Formula, Space group, System, Functional, Remark, Result
F6MgTl2Zn, P4/mmm, -, DFT-HSE06, -, lattice parameter a 5.849 angstrom; unit-cell parameter c 4.134 angstrom
CaGeSe2, Pm, -, HSE06 + SOC, -, "Seebeck coefficient along the maximum-conductivity direction at zero doping and T = 600 K -85 uV/K; Seebeck coefficient along the maximum-conductivity direction at zero doping and T = 900 K -74 uV/K; thermopower S at 600 K (undoped, direction of second-highest electrical conductivity) -148 uV/K; thermopower S at 900 K (undoped, direction of second-highest electrical conductivity) -90 uV/K; intrinsic thermopower along the third most conductive direction at 600 K 206 uV/K; intrinsic thermopower along the third most conductive direction at 900 K 84 uV/K"
CaO6SrTi2, P4/mmm, (2+2) SL, DD-r2SCANH, -, energy at which optical absorption first reaches 10 per micrometre 4.330 eV; reflectance at 589 nm 14.87 %; refractive index at a wavelength of 589 nm 2.256; optical extinction coefficient at a wavelength of 589 nm 0.000; refractive index at a wavelength of 193 nm 2.094; optical extinction coefficient at a wavelength of 193 nm 1.622
Au3Y3Zn8, C2/m, -, DFT-r2SCAN, -, Fermi-level density of states 0.46 per eV per atom
ScAl7N8, Cm, "Al on N's site, site 4b at 0.03 0.26 0.18", DD-RSH-CAM, further charges may be stable, "PL FWHM (300 K, hole capture, initial charge +2) 0.59 eV"
monoclinic hafnia, -, Ca_Hf–S_O, DFT-HSE06, Ca_Hf–S_O(+4) may not be converged, metastable E(4+/5+) - E_VBM 0.02 eV; metastable E_CBM - E(4+/5+) 5.67 eV; metastable E(3+/4+) - E_VBM 1.88 eV; metastable E_CBM - E(3+/4+) 3.81 eV
CdI2-type VI2, P-3m1, -, r2SCAN+U+rVV10, -, splitting between the top valence band and the next same-spin band 0.02 eV
LiNa3S6Th2, C2/m, -, r2SCAN shifted to the HSE06 gap, -, long-wavelength refractive index 2.20; ε∞ 4.84; refractive index at a wavelength of 589 nm 2.30; long-wavelength birefringence 0.103; double refraction for 589 nm light 0.124; Abbe number Vd 16
Cl2F3Pu2, C2/m, -, DFT-r2SCAN, -, formation energy -3.38 eV atom⁻¹
IrOPY, P4/nmm, -, DFT-r2SCAN, -, Drude plasma frequency 3.66 eV; RMS Fermi velocity 6.05 ×10⁵ m/s; electrical resistivity times electron MFP 22.5 ×10⁻¹⁶ Ω m²; min. plasma freq. 0.65 eV; maximum plasma energy ħω_p 4.46 eV; ρλ product along the best axis 15.2 ×10⁻¹⁶ Ω m²
amorphous 57.1SiO2-14.3Al2O3-28.6TiO2 (mol%), -, -, r2SCAN+rVV10, a learned potential made the glass, average Z*(Al) 2.83 e; average Z*(O) -1.84 e; average Z*(Si) 3.44 e; average Z*(Ti) 3.97 e
Ca2Cl5Na, Cmcm, -, r2SCAN+rVV10, -, electron band mass 0.48 m_0
AlFeH6K, P312, "element: Al, hole: whole", "r2SCAN, with a whole hole", -, first inflection point of the Al K-edge with a full core hole 1560.7 eV; full-core-hole first-peak position in Al 1s XAS 1561.2 eV; X-ray absorption cross section at the first maximum of the aluminum K edge in the full-core-hole approximation 0.139 Mb; position of the most intense feature in the aluminum K-edge spectrum calculated with a full 1s hole 1566.1 eV
Al2As3Ga2Sb, Cmm2, -, DFT-HSE06, -, theoretical max. energy gap near EF 1.152 eV; theoretical E_gap (HOMO-LUMO) 1.152 eV
Ba3Sb3Sr2, P63/mcm, -, r2SCAN+rVV10, -, principal component of the electric field gradient at the barium site -8.20 ×10²¹ V/m²; EFG asymmetry (Ba) 0.41; size of the Ba NMR quadrupolar coupling CQ 46.8 MHz; highest ν_NQR(Ba) 24.1 MHz; principal component of the electric field gradient at the strontium site 1.07 ×10²¹ V/m²; EFG asymmetry (Sr) 0.00
AsCdGeP(011), I212121, "terminated by half a plane of As, with Cd beneath, from the bulk band edges", DFT-HSE06, -, E_vac − E_CBM 3.73 eV